Compound & Symmetry & Method & Volume of the unit cell [Å³] & Number of formula units Z \\
\hline
HfZrC2 & P-6m2 & PET-MAD-S 1.6 (machine-learned potential) & 51.09 & 1 \\
VSn$_2$ & Fddd & r2SCAN meta-GGA & 967.2 & 16 \\